DFT results

SrYCuTe2S (Cmcm, no. 63), positive charge carriers (holes) | r²SCAN+SOC (remark: The undoped crystal's own electrons and holes change the coefficient by 10 μV/K or more up to 10¹⁸ per cm³ at 900 K, and the second set's often at heavier doping and lower temperature too. Those values hang on the gap, and on giving electrons and holes the same relaxation time. r2SCAN usually makes a gap too narrow. HSE06 gives these bands a gap of 1.04 eV) | Seebeck coefficient at 900 K and a carrier concentration of 1e+18 cm⁻³ 255 μV K⁻¹ | Seebeck coefficient at 900 K and a carrier concentration of 1e+19 cm⁻³ 418 μV K⁻¹ | Seebeck coefficient at 900 K and a carrier concentration of 1e+20 cm⁻³ 240 μV K⁻¹ | Seebeck coefficient at 900 K and a carrier concentration of 1e+21 cm⁻³ 93 μV K⁻¹
cubic aluminium arsenide, positive charge carriers (holes) | HSE06+SOC | Seebeck coefficient at 900 K and a carrier concentration of 1e+18 cm⁻³ 677 μV K⁻¹ | Seebeck coefficient at 900 K and a carrier concentration of 1e+19 cm⁻³ 480 μV K⁻¹ | Seebeck coefficient at 900 K and a carrier concentration of 1e+20 cm⁻³ 288 μV K⁻¹ | Seebeck coefficient at 900 K and a carrier concentration of 1e+21 cm⁻³ 133 μV K⁻¹